{"compound": "Cu2Si", "space_group": "Cm", "method": "r2SCAN meta-GGA", "cell volume V (Z = 4) [Å³]": 145.6, "volume per atom [Å³]": 12.13}
{"compound": "tetragonal YAu2Si2", "space_group": "I4/mmm, tetragonal", "method": "r2SCAN meta-GGA", "cell volume V (10 atoms) [Å³]": 183.7}